First-principles data

When Tl5 Y3 (space group Cmcm, no. 63) is calculated with DFT-r2SCAN, the elastic constant (C11) is 93.9 GPa, the elastic constant (C12) is 52.6 GPa, the elastic constant (C13) is 42.9 GPa, the elastic constant (C22) is 92.4 GPa, the elastic constant (C23) is 35.9 GPa and the elastic constant (C33) is 96.7 GPa.
When Hf3AuN (space group Pm-3m) (+2% biaxial strain in the (110) plane) is calculated with PET-OMat-S (machine-learned potential), the energy relative to the unstrained cell is 11.03 meV/atom and the mean in-plane stress, positive in tension is 5.080 GPa.
We ran DFT-r2SCAN on Sc2 Sn3 Zn6 (space group P-62m, no. 189) and found that its interband ε2 (0.5 eV) is 10, its interband ε2 (0.75 eV) is 28, its interband ε2 (1 eV) is 36, its interband ε2 (1.25 eV) is 40, its interband ε2 (1.5 eV) is 52 and its interband ε2 (2 eV) is 40.
We ran DFT-r2SCAN on NbMnP (space group Pnma) and found that its bulk modulus is 183 GPa.